Calculated properties

Q: What does r2SCAN shifted to the HSE06 gap give for Ac₂HgF₈ (C2/m)?
A: The long-wavelength index of refraction is 1.65, the ε∞ is 2.72, the index of refraction at 589 nm is 1.66, the birefringence Δn at long wavelengths is 0.026, the birefringence Δn at 589 nm is 0.027 and the reciprocal dispersive power is 71.

Task: estimate the r2SCAN shifted to the HSE06 gap result for Ba₂TaO₃N (Immm).
Answer: long-wavelength index of refraction 2.29, ε∞ 5.25, index of refraction at 589 nm 2.42, birefringence Δn at long wavelengths 0.295, birefringence Δn at 589 nm 0.533 and energy at which direct absorption first reaches 1 per micrometre 1.91 eV

Task: estimate the r2SCAN shifted to the HSE06 gap result for AgPbAsS3 (P21/c).
Answer: long-wavelength index of refraction 2.88, ε∞ 8.31, index of refraction at 589 nm 3.30, birefringence Δn at long wavelengths 0.163, birefringence Δn at 589 nm 0.247 and energy at which direct absorption first reaches 1 per micrometre 2.30 eV

Q: What does r2SCAN+rVV10 shifted to the HSE06 gap give for C₁₈H₁₄Cl₂PdS₂ (P-1)?
A: The long-wavelength index of refraction is 1.89, the ε∞ is 3.57, the index of refraction at 589 nm is 1.95, the birefringence Δn at long wavelengths is 0.130, the birefringence Δn at 589 nm is 0.131 and the reciprocal dispersive power is 19.

Task: estimate the r2SCAN shifted to the HSE06 gap with spin–orbit coupling result for Bi₃SeCl₇ (P3m1).
Answer: long-wavelength index of refraction 2.31, ε∞ 5.35, index of refraction at 589 nm 2.52, birefringence Δn at long wavelengths 0.115, birefringence Δn at 589 nm 0.170 and energy at which direct absorption first reaches 1 per micrometre 2.75 eV

Q: What does r2SCAN+U+rVV10 shifted to the HSE06 gap give for FeSn₂O₂Cl₂ (C2/m)?
A: The long-wavelength index of refraction is 2.23, the ε∞ is 4.97, the index of refraction at 589 nm is 2.35, the birefringence Δn at long wavelengths is 0.182, the birefringence Δn at 589 nm is 0.249 and the reciprocal dispersive power is 12.

Q: What does r2SCAN+rVV10 shifted to the HSE06 gap give for NaCdSb (Pnma)?
A: The long-wavelength index of refraction is 3.62, the ε∞ is 13.1, the index of refraction at 589 nm is 4.24, the birefringence Δn at long wavelengths is 0.339, the birefringence Δn at 589 nm is 0.570 and the energy at which direct absorption first reaches 1 per micrometre is 0.90 eV.

Task: estimate the r2SCAN+U shifted to the HSE06 gap result for NiPtHfO₆ (P4₂nm).
Answer: long-wavelength index of refraction 4.75, ε∞ 22.6, index of refraction at 589 nm 1.49, birefringence Δn at long wavelengths 0.537, birefringence Δn at 589 nm 0.255 and energy at which direct absorption first reaches 1 per micrometre 0.71 eV

Task: estimate the r2SCAN+rVV10 shifted to the HSE06 gap result for Cs₄HCl₂F (P2/m).
Answer: long-wavelength index of refraction 1.61, ε∞ 2.59, index of refraction at 589 nm 1.63, birefringence Δn at long wavelengths 0.008, birefringence Δn at 589 nm 0.009 and reciprocal dispersive power 37

Task: estimate the r2SCAN+rVV10 shifted to the HSE06 gap result for C8H4O8Pb2 (P-1).
Answer: long-wavelength index of refraction 1.88, ε∞ 3.52, index of refraction at 589 nm 1.91, birefringence Δn at long wavelengths 0.089, birefringence Δn at 589 nm 0.095 and reciprocal dispersive power 34

Task: estimate the r2SCAN+U+rVV10 shifted to the HSE06 gap result for V₃SIBr₆ (Cm).
Answer: long-wavelength index of refraction 2.29, ε∞ 5.25, index of refraction at 589 nm 2.66, birefringence Δn at long wavelengths 0.303, birefringence Δn at 589 nm 0.674 and energy at which direct absorption first reaches 1 per micrometre 2.17 eV

Task: estimate the r2SCAN shifted to the HSE06 gap result for SrMgSn(PO4)2 (P-1).
Answer: long-wavelength index of refraction 1.72, ε∞ 2.95, index of refraction at 589 nm 1.75, birefringence Δn at long wavelengths 0.038, birefringence Δn at 589 nm 0.046 and reciprocal dispersive power 32

Task: estimate the r2SCAN shifted to the HSE06 gap with spin–orbit coupling result for CsRb₂PbBr₅ (Immm).
Answer: long-wavelength index of refraction 1.83, ε∞ 3.35, index of refraction at 589 nm 1.94, birefringence Δn at long wavelengths 0.125, birefringence Δn at 589 nm 0.248 and reciprocal dispersive power 5.7

Q: What does r2SCAN shifted to the HSE06 gap give for BaBi(BF4)F6 (Pnma)?
A: The long-wavelength index of refraction is 1.45, the ε∞ is 2.09, the index of refraction at 589 nm is 1.46, the birefringence Δn at long wavelengths is 0.002, the birefringence Δn at 589 nm is 0.002 and the reciprocal dispersive power is 53.

Q: What does r2SCAN shifted to the HSE06 gap give for PrMoO4Br (P-1)?
A: The long-wavelength index of refraction is 1.98, the ε∞ is 3.92, the index of refraction at 589 nm is 2.03, the birefringence Δn at long wavelengths is 0.157, the birefringence Δn at 589 nm is 0.175 and the reciprocal dispersive power is 25.

Q: What does r2SCAN+rVV10 shifted to the HSE06 gap give for Cs₂K₂CdAs₂ (R-3m)?
A: The long-wavelength index of refraction is 2.35, the ε∞ is 5.51, the index of refraction at 589 nm is 3.06, the birefringence Δn at long wavelengths is 0.549, the birefringence Δn at 589 nm is 1.054 and the energy at which direct absorption first reaches 1 per micrometre is 2.06 eV.

Task: estimate the r2SCAN+rVV10 shifted to the HSE06 gap result for C₁₆H₁₆BLiO₂₀ (I-4).
Answer: long-wavelength index of refraction 1.54, ε∞ 2.36, index of refraction at 589 nm 1.55, birefringence Δn at long wavelengths 0.076, birefringence Δn at 589 nm 0.082 and reciprocal dispersive power 64

Q: What does r2SCAN+U shifted to the HSE06 gap give for MgV₅O₁₀ (P1)?
A: The long-wavelength index of refraction is 2.69, the ε∞ is 7.23, the index of refraction at 589 nm is 2.25, the birefringence Δn at long wavelengths is 0.785, the birefringence Δn at 589 nm is 0.692 and the energy at which direct absorption first reaches 1 per micrometre is 1.48 eV.

Task: estimate the r2SCAN+rVV10 shifted to the HSE06 gap result for Rb2LiPBr6 (Fm-3m).
Answer: long-wavelength index of refraction 2.17, ε∞ 4.69, index of refraction at 589 nm 2.34, reciprocal dispersive power 7.2, energy at which direct absorption first reaches 1 per micrometre 3.11 eV and computed offset of the absorption onset above the band gap 0.53 eV

Q: What does r2SCAN+rVV10 shifted to the HSE06 gap give for K₂Mg₂Se₂S (C2/m)?
A: The long-wavelength index of refraction is 1.96, the ε∞ is 3.85, the index of refraction at 589 nm is 2.03, the birefringence Δn at long wavelengths is 0.014, the birefringence Δn at 589 nm is 0.017 and the reciprocal dispersive power is 19.

Task: estimate the r2SCAN+rVV10 shifted to the HSE06 gap result for Sb₂OTe₂ (C2/m).
Answer: long-wavelength index of refraction 3.97, ε∞ 15.8, index of refraction at 589 nm 5.05, birefringence Δn at long wavelengths 0.297, birefringence Δn at 589 nm 1.694 and energy at which direct absorption first reaches 1 per micrometre 0.57 eV